Calculated properties

compound, symmetry, functional, real relative permittivity (n² − k²) at 633 nm, absorptive part ε2 of the complex permittivity for 633 nm light
RhPdAl, I4mm, DFT (r2SCAN), -8.0, 19